Calculated properties

* Co2Ga2Ge in P-3m1: SCAN unit cell volume (5 atoms) 65.36 Å³
* CaBAsO5 in P3121: MACE-MPA-0 (machine-learned potential) volume of the unit cell 288.5 Å³, number of formula units Z 3, volume per atom 12.02 Å³
* LaAlO3 in P63/mmc: SevenNet-0 (machine-learned potential) conventional cell volume 137.8 Å³, number of atoms in the cell 10
* Rb3Ag(PO4)2 in P-1: r2SCAN unit-cell volume (Z = 1) 251.6 Å³
* Hf2ZrTiCl16 in P1: PBE+D3(BJ) conventional cell volume 534.8 Å³, number of formula units Z 1, volume per atom 26.74 Å³
* BaMoO3 in P4/mmm: r²SCAN+U unit cell volume (10 atoms) 136.1 Å³
* Hf2Au3Al3 in Amm2: SevenNet-0 (machine-learned potential) volume of the unit cell 282.8 Å³, number of formula units Z 2, volume per atom 17.67 Å³
* Ti4Ru3Cu in C2/m: PET-OMAD-S (machine-learned potential) unit cell volume (Z = 4) 451.1 Å³
* MgCd2STe2 in Cm: r²SCAN+D3(BJ)-ATM unit cell volume 366.8 Å³, number of atoms in the cell 12
* CdCuO2 in R3m: SevenNet-l3i5 (machine-learned potential) unit-cell volume (hexagonal axes) 171.7 Å³, number of atoms in the cell 12
* Ge3C in P3m1: GFN1-xTB (tight binding) unit cell volume 74.22 Å³, number of formula units Z 1
* InAl3As2P2 in Pmm2: GFN1-xTB (tight binding) volume of the conventional unit cell 180.6 Å³, number of atoms in the cell 8, volume per atom 22.58 Å³
* Mg2PdSi2 in P4/mbm: PBEsol unit cell volume (10 atoms) 166.3 Å³, volume per atom 16.63 Å³
* Rb2Cd2O3 in P21/c: r2SCAN unit cell volume (14 atoms) 271.9 Å³
* Li3NpSn2S6 in C2/m: r2SCAN volume of the unit cell 498.7 Å³, number of formula units Z 2, volume per atom 20.78 Å³
* InZr2TaO8 in P-1: r2SCAN unit-cell volume (Z = 2) 266.4 Å³
* Mg2Y2LuIn in P-3m1: r²SCAN+D3(BJ)-ATM volume of the unit cell (6 atoms) 155.6 Å³, volume per atom 25.94 Å³
* GaAl2Se3 in P6_3/mcm: r²SCAN+D4 unit-cell volume 600.0 Å³, number of atoms in the cell 24
* Ti4SnBiN2 in P-6m2: MACE-MPA-0 (machine-learned potential) unit cell volume 119.9 Å³, number of atoms in the cell 8
* Sn2Sb2Te5 in P-3m1: r²SCAN+rVV10 unit cell volume 290.7 Å³, number of atoms in the cell 9
* Sc2SbS in Pmmn: PBEsol volume of the conventional unit cell (8 atoms) 168.2 Å³
* NbZr2Mo3N6 in P3m1: r2SCAN unit cell volume 131.5 Å³, number of atoms in the cell 12
* CaSrO4 in C2/m: PBEsol cell volume 161.1 Å³, number of formula units Z 2
* DyNi4P12 in Im-3: PBE unit cell volume (34 atoms) 493.3 Å³, volume per atom 14.51 Å³
* orthorhombic InS: LDA volume of the unit cell 176.3 Å³, number of atoms in the cell 8
* NpMn2Si2 in I4/mmm: r2SCAN cell volume 169.6 Å³, number of atoms in the cell 10
* LaBiSbO6 in P2_1/c: r²SCAN+rVV10 cell volume 1000 Å³, number of formula units Z 8
* Pb4SnSe5 in I4/mmm: PET-OMAD-S (machine-learned potential) unit-cell volume 560.8 Å³, number of atoms in the cell 20
* SnAs in P6_3/mmc: r2SCAN unit cell volume (4 atoms) 96.88 Å³
* BaHF in P42/mmc: r2SCAN volume of the unit cell 242.6 Å³, number of formula units Z 4
* TiAg5 in P4/mmm: MACE-MPA-0 (machine-learned potential) cell volume (Z = 1) 107.0 Å³, volume per atom 17.83 Å³
* Sc3NiZn2 in P2/m: PBEsol unit-cell volume (6 atoms) 102.0 Å³